DFT results

r²SCAN run on MgNi2Ga (#225) finished: electron occupation of the 3d subshell per nickel atom = 9.0, E_F-referenced center of mass of the occupied Ni 3d partial DOS = -1.93 eV, electron occupation of the 4s subshell per gallium atom = 1.4, E_F-referenced center of mass of the occupied Ga 4s partial DOS = -7.44 eV, electron occupation of the 4p subshell per gallium atom = 3.0, E_F-referenced center of mass of the occupied Ga 4p partial DOS = -3.71 eV
r²SCAN run on ScHfNiIr (#216) finished: electron occupation of the 3d subshell per scandium atom = 1.9, E_F-referenced center of mass of the occupied Sc 3d partial DOS = -2.93 eV, electron occupation of the 5d subshell per hafnium atom = 3.1, E_F-referenced center of mass of the occupied Hf 5d partial DOS = -3.15 eV, electron occupation of the 3d subshell per nickel atom = 8.8, E_F-referenced center of mass of the occupied Ni 3d partial DOS = -2.26 eV
r²SCAN run on orthorhombic PtGe finished: electron occupation of the 5d subshell per platinum atom = 8.9, E_F-referenced center of mass of the occupied Pt 5d partial DOS = -4.37 eV, electron occupation of the 4s subshell per germanium atom = 1.5, E_F-referenced center of mass of the occupied Ge 4s partial DOS = -9.51 eV, electron occupation of the 4p subshell per germanium atom = 2.7, E_F-referenced center of mass of the occupied Ge 4p partial DOS = -4.76 eV
r2SCAN+rVV10 run on Cs2PbAt2Cl2 (I4/mmm) finished: electron occupation of the 5p subshell per cesium atom = 6.0, mean energy of the filled cesium 5p states measured from the valence band edge = -7.68 eV, electron occupation of the 6s subshell per lead atom = 1.9, mean energy of the filled lead 6s states measured from the valence band edge = -6.84 eV, electron occupation of the 6p subshell per lead atom = 1.5, electron occupation of the 6p subshell per astatine atom = 5.5
r²SCAN run on TiMnGe (#189) finished: electron occupation of the 4p subshell per germanium atom = 3.4, E_F-referenced center of mass of the occupied Ge 4p partial DOS = -3.38 eV
r²SCAN run on Li3Y2TiS6 (#12) finished: electron occupation of the 4d subshell per yttrium atom = 1.8, electron occupation of the 3d subshell per titanium atom = 2.6, mean energy of the filled titanium 3d states measured from the valence band edge = -2.53 eV, electron occupation of the 3p subshell per sulfur atom = 4.9, mean energy of the filled sulfur 3p states measured from the valence band edge = -3.28 eV
r²SCAN run on Ag2Sc2TiS6 (#162) finished: electron occupation of the 4d subshell per silver atom = 9.8, mean energy of the filled silver 4d states measured from the valence band edge = -3.43 eV, electron occupation of the 3d subshell per scandium atom = 1.7, electron occupation of the 3d subshell per titanium atom = 2.6, mean energy of the filled titanium 3d states measured from the valence band edge = -3.06 eV, electron occupation of the 3p subshell per sulfur atom = 4.8
r²SCAN run on MgPt9Ga2 (#123) finished: electron occupation of the 5d subshell per platinum atom = 9.0, E_F-referenced center of mass of the occupied Pt 5d partial DOS = -3.40 eV, electron occupation of the 4s subshell per gallium atom = 1.3, E_F-referenced center of mass of the occupied Ga 4s partial DOS = -6.64 eV, electron occupation of the 4p subshell per gallium atom = 2.1, E_F-referenced center of mass of the occupied Ga 4p partial DOS = -4.97 eV
r2SCAN+rVV10 run on Sr2PmPaS6 (P21/c) finished: electron occupation of the 5d subshell per promethium atom = 1.9, electron occupation of the 6d subshell per protactinium atom = 2.8, electron occupation of the 5f subshell per protactinium atom = 1.7, mean energy of the filled protactinium 5f states measured from the valence band edge = -0.93 eV, electron occupation of the 3p subshell per sulfur atom = 4.8, mean energy of the filled sulfur 3p states measured from the valence band edge = -1.36 eV
r²SCAN run on Ba2AgAu (#38) finished: electron occupation of the 5p subshell per barium atom = 6.0, E_F-referenced center of mass of the occupied Ba 5p partial DOS = -14.40 eV, electron occupation of the 4d subshell per silver atom = 9.9, E_F-referenced center of mass of the occupied Ag 4d partial DOS = -5.06 eV, electron occupation of the 5d subshell per gold atom = 9.8, E_F-referenced center of mass of the occupied Au 5d partial DOS = -4.52 eV
r²SCAN run on FrH2AsO4 (#43) finished: electron occupation of the 1s subshell per hydrogen atom = 0.3, mean energy of the filled hydrogen 1s states measured from the valence band edge = -6.38 eV, electron occupation of the 4s subshell per arsenic atom = 0.6, mean energy of the filled arsenic 4s states measured from the valence band edge = -8.33 eV, electron occupation of the 4p subshell per arsenic atom = 1.2, mean energy of the filled arsenic 4p states measured from the valence band edge = -4.24 eV
r2SCAN+rVV10 run on KTlCeBr6 (P42nm) finished: electron occupation of the 3p subshell per potassium atom = 6.0, mean energy of the filled potassium 3p states measured from the valence band edge = -12.09 eV, electron occupation of the 6s subshell per thallium atom = 1.9, mean energy of the filled thallium 6s states measured from the valence band edge = -3.09 eV, electron occupation of the 6p subshell per thallium atom = 0.8, electron occupation of the 5d subshell per cerium atom = 2.0
r2SCAN+U run on ErCu(TeO3)2Cl (#14) finished: electron occupation of the 5p subshell per tellurium atom = 1.9, mean energy of the filled tellurium 5p states measured from the valence band edge = -4.25 eV, electron occupation of the 3p subshell per chlorine atom = 5.7, mean energy of the filled chlorine 3p states measured from the valence band edge = -1.01 eV, electron occupation of the 2p subshell per oxygen atom = 5.0, mean energy of the filled oxygen 2p states measured from the valence band edge = -2.83 eV
r²SCAN run on Y2TaPt3Si4 (#115) finished: electron occupation of the 4d subshell per yttrium atom = 2.1, E_F-referenced center of mass of the occupied Y 4d partial DOS = -3.02 eV, electron occupation of the 5d subshell per tantalum atom = 4.1, E_F-referenced center of mass of the occupied Ta 5d partial DOS = -2.58 eV, electron occupation of the 5d subshell per platinum atom = 8.9, E_F-referenced center of mass of the occupied Pt 5d partial DOS = -4.74 eV
r²SCAN run on La3Co4Al2 (#12) finished: electron occupation of the 3p subshell per aluminum atom = 2.4, E_F-referenced center of mass of the occupied Al 3p partial DOS = -2.37 eV
r²SCAN run on BaPtSn2 (#63) finished: electron occupation of the 5p subshell per barium atom = 6.0, E_F-referenced center of mass of the occupied Ba 5p partial DOS = -14.10 eV, electron occupation of the 5d subshell per platinum atom = 9.1, E_F-referenced center of mass of the occupied Pt 5d partial DOS = -3.49 eV, electron occupation of the 5s subshell per tin atom = 1.6, E_F-referenced center of mass of the occupied Sn 5s partial DOS = -7.29 eV
r²SCAN run on ScGa2Ge (#123) finished: electron occupation of the 3d subshell per scandium atom = 2.1, E_F-referenced center of mass of the occupied Sc 3d partial DOS = -2.58 eV, electron occupation of the 4s subshell per gallium atom = 1.2, E_F-referenced center of mass of the occupied Ga 4s partial DOS = -6.33 eV, electron occupation of the 4p subshell per gallium atom = 2.0, E_F-referenced center of mass of the occupied Ga 4p partial DOS = -4.15 eV
r²SCAN run on Y3Ag4Sn2Si2 (#71) finished: electron occupation of the 5p subshell per tin atom = 3.4, E_F-referenced center of mass of the occupied Sn 5p partial DOS = -2.76 eV, electron occupation of the 3p subshell per silicon atom = 3.2, E_F-referenced center of mass of the occupied Si 3p partial DOS = -3.07 eV
r2SCAN+rVV10 run on C4H12Br4CuN2 (#15) finished: electron occupation of the 2p subshell per nitrogen atom = 3.3, mean energy of the filled nitrogen 2p states measured from the valence band edge = -8.03 eV, electron occupation of the 1s subshell per hydrogen atom = 0.6, mean energy of the filled hydrogen 1s states measured from the valence band edge = -6.27 eV, electron occupation of the 3d subshell per copper atom = 9.4, mean energy of the filled copper 3d states measured from the valence band edge = -1.96 eV
r²SCAN run on VNiGa2 (#123) finished: electron occupation of the 4p subshell per gallium atom = 2.4, E_F-referenced center of mass of the occupied Ga 4p partial DOS = -4.28 eV
r²SCAN run on V5W4Rh (#123) finished: electron occupation of the 3d subshell per vanadium atom = 3.9, E_F-referenced center of mass of the occupied V 3d partial DOS = -1.95 eV, electron occupation of the 5d subshell per tungsten atom = 5.1, E_F-referenced center of mass of the occupied W 5d partial DOS = -2.39 eV, electron occupation of the 4d subshell per rhodium atom = 8.3, E_F-referenced center of mass of the occupied Rh 4d partial DOS = -3.64 eV
r²SCAN run on Y3ReO8 (#14) finished: electron occupation of the 4d subshell per yttrium atom = 1.1, mean energy of the filled yttrium 4d states measured from the valence band edge = -2.42 eV, electron occupation of the 5d subshell per rhenium atom = 3.8, mean energy of the filled rhenium 5d states measured from the valence band edge = -5.38 eV, electron occupation of the 2p subshell per oxygen atom = 4.8, mean energy of the filled oxygen 2p states measured from the valence band edge = -2.20 eV
r²SCAN run on Zr4CoCuP2 (#6) finished: electron occupation of the 3p subshell per phosphorus atom = 3.8, E_F-referenced center of mass of the occupied P 3p partial DOS = -4.27 eV
r²SCAN run on Y4Al5Si6 (#36) finished: electron occupation of the 4d subshell per yttrium atom = 2.3, E_F-referenced center of mass of the occupied Y 4d partial DOS = -2.80 eV, electron occupation of the 3p subshell per aluminum atom = 2.0, E_F-referenced center of mass of the occupied Al 3p partial DOS = -4.88 eV, electron occupation of the 3p subshell per silicon atom = 3.1, E_F-referenced center of mass of the occupied Si 3p partial DOS = -3.50 eV